Calculated properties

| Formula | Symmetry | Functional | Remark | Result |
|---|---|---|---|---|
| Al2Ge2O7 | C2/c | r2SCAN+rVV10 | - | net moment 0.00 μB per formula unit |
| CoMn2Ni12 | C2/m | PBEsol | another spin order may be lower | net magnetic moment per formula unit 12.71 μB |
| Be2Gd2MgO10Si2 | P21/c | r2SCAN | the magnetic order is undecided | total magnetic moment 0.00 μB per formula unit |
| Y11Mg9Pt4 | Cmmm | r2SCAN | - | magnetic moment 0.89 μB/formula unit |
| MgSn2Y | I-42m | r2SCAN | - | magnetic moment 0.00 μB per formula unit |
| Ca3Cu2NaO6 | Cm | PBEsol | - | total magnetic moment 0.00 μB per formula unit |
| Li2MoO4 | I-42d | r2SCAN+U | - | net magnetic moment 0.00 μB/formula unit |
| Fe4Sb3Ti3 | P3m1 | r2SCAN | the magnetic order is undecided | magnetic moment per formula unit 0.00 μB |
| Al2IrO6 | P321 | r2SCAN+rVV10 | - | total magnetic moment per formula unit 0.00 μB |
| NiO4Pt2Zn | F222 | r2SCAN+U | - | total magnetic moment 0.00 μB/formula unit |
| U2Fe3Si | P63/mmc | r2SCAN | - | magnetic moment per formula unit 1.49 μB |
| Br3CsNi | P63/mmc | r2SCAN | - | net moment 0.00 μB/formula unit |
| MnAg3Zn4 | P4/mmm | TPSS | - | total magnetic moment per formula unit 2.85 μB |
| Al2Fe3 | R-3m | r2SCAN | - | net moment 6.32 μB per formula unit |
| rock-salt MnS | - | r2SCAN | not the ground state | magnetic moment per formula unit 4.98 μB |
| MnP2Zr2 | P63/mmc | PBE | another spin order may be lower | total magnetic moment 0.9 μB per formula unit |